DFT results

bixbyite Y2O3, vacancy-mediated zirconium diffusion on the yttrium sublattice, -2 charge state; DFT-r2SCAN; three-dimensional migration energy 3.33 eV; maximum saddle-point energy of jumps in which the solute moves 3.33 eV